DFT results

Formula; Symmetry; Functional; Width of the energy range where the principal components of Re ε differ in sign [eV]; Absorptive part ε2 of the interband dielectric function averaged from 800 to 2500 nm
CaIn2Bi; I-4m2, no. 119; r2SCAN+rVV10; 0.00; 63
La2Pt6As; C2/m; r²SCAN; 0.00; 41
YMg3Cu; Cmmm, no. 65; r²SCAN; 0.00; 47
LiRh2Be2; P4/mbm, no. 127; r²SCAN; 0.00; 25
Ho5Au2Bi; I4/mcm, no. 140; r²SCAN; 0.00; 34
Y2SnAs; R-3m, no. 166; r2SCAN+rVV10; 0.15; 20
MgZnGa2; Pnma, no. 62; r²SCAN; 0.00; 60
LaAuZn3; Cmcm, no. 63; r²SCAN; 0.00; 45
SrPdCuSb2; I-4m2, no. 119; r²SCAN; 0.00; 17
LaAg6Si2; P4/mmm, no. 123; r²SCAN; 0.00; 32
PdAg2Ga8; C2/m, no. 12; r²SCAN; 0.00; 65
Ti2TaRh; P4/mmm, no. 123; r²SCAN; 0.00; 49
Sr2Ir2Ga3; C2/m, no. 12; r²SCAN; 0.00; 33
CaPd4ZnSn2; R-3m, no. 166; r²SCAN; 0.00; 16
RhCu3Al4; P4/mmm, no. 123; r²SCAN; 0.00; 43
NiSn; Pbam, no. 55; r²SCAN; 0.00; 31
NiZnGa; Pmmm, no. 47; r²SCAN; 0.00; 15
Sr3Pd2Si4; C2/m, no. 12; r²SCAN; 0.81; 17
LaPd3Pt2; P6/mmm, no. 191; r²SCAN; 0.00; 33
Sr2Ir3PtGe4; P-4m2; r²SCAN; 0.00; 45
Ag5In2Sn2; P-1, no. 2; r²SCAN; 0.00; 74
TmPdZn; P-62m, no. 189; r²SCAN; 0.00; 51
La2NiSb4; P-4m2, no. 115; r2SCAN+rVV10; 0.26; 29
SmPdZn; P-62m, no. 189; r²SCAN; 0.00; 43